Simulation summary

Cu2ZnSiSe2S2 [C2], at 300 K by r²SCAN => lattice thermal conductivity κL in the a direction 5.7 W m-1 K-1, LTC along the b-axis 5.8 W m-1 K-1, c-axis phonon thermal conductivity kph 5.9 W m-1 K-1
Fe₈Hf₃Y [R3m] by r2SCAN with spin–orbit coupling => Y orbital moment for magnetization along the a axis -0.005 Bohr magnetons
BiZnSrNa [F4̄3m] by GGA-PBEsol => lowest q = 0 optical phonon frequency ν_opt (minus sign if imaginary) 56.71 cm⁻¹
Pb2SnS2Se [P-3m1], (10-10) surface, 10.9 Å film by r²SCAN => surface ionization energy 4.83 eV
TaAs (tantalum arsenide) [I4₁md] by r²SCAN => Ta-5d N(EF) per eV per Ta atom 0.081, As-4s N(EF) per eV per As atom 0.00, As-4p N(EF) per eV per As atom 0.007
BiErO₃ [R3c] by r2SCANh (remark: without LO-TO splitting) => ω_max(Γ) 645 cm⁻¹
Sc₃PtLi₃O₈ [R3̄m] by r²SCAN => SOC-corrected cohesive energy 5.67 eV/atom
Sc6CuSb2 [P-62m] by r²SCAN => unscreened Drude plasma energy 2.17 eV, minimum unscreened plasma energy over polarizations 1.50 eV, lowest plasmon energy 14.62 eV, αs (opaque sample) 53 %, T_vis of a 10 nm film 39 %, bandwidth of hyperbolic dispersion 0.00 eV
In₃Ti₁₃ [Amm2] by r²SCAN (remark: the magnetic order is undecided) => largest local moment 1.12 Bohr magnetons, saturation magnetisation μ_0M_s 0.06 T, modulus of the electron spin polarization P(EF) 9 %
Ga₁₁Y₃ [Immm] by r²SCAN (remark: metallic, and in good metals electrons carry most of the heat) => B/G ratio 2.45, speed of sound (longitudinal) 4.27 km s⁻¹, transverse acoustic velocity 2.19 km s⁻¹, average speed of sound 2.46 km s⁻¹, Debye temperature 275 K, minimum lattice contribution to the thermal conductivity 0.68 W m-1 K-1
PuLaCs₂S₄ [P2/m] by r2SCAN+rVV10 => effective density of states in the valence band at 300 K 1.3e+20 cm^-3, energy separation to the next valence band of the same spin 0.00 eV, absolute energy difference between the majority- and minority-spin VBMs 1.59 eV
Sn₁₅CsTe₁₅I [P1] by r²SCAN => net magnetic moment μ 0.00 μB per atom
Mg₂Si₂As₃P [C2] by HSE => net magnetic moment μ 0.00 μB per atom
trigonal HfTe₂(0001)/cubic YMg(111) by r2SCAN+rVV10 => work of separation 1.26 J/m2, shortest nearest-neighbor distance across the interface 2.92 Å, Φ(HfTe₂) − Φ(YMg) 2.17 eV
C14 HfFe2 [P63/mmc] by r²SCAN (remark: metallic, and in good metals electrons carry most of the heat) => PBEsol Wiedemann-Franz electronic thermal conductivity κel at 300 K 15 W m-1 K-1, B/G ratio 1.63, speed of sound (longitudinal) 4.96 km s⁻¹, transverse acoustic velocity 2.88 km s⁻¹, average speed of sound 3.20 km s⁻¹, Debye temperature 390 K, minimum lattice contribution to the thermal conductivity 1.0 W m-1 K-1
La3AlC3 [Pmma] by r2SCAN+rVV10 => modulus of rigidity (G) 33.6 GPa, Young modulus 86.2 GPa, Poisson's ratio σ 0.28, ρ_calc 5.24 g/cm³, hydrostatic bulk modulus 65.2 GPa, universal elastic anisotropy index 0.23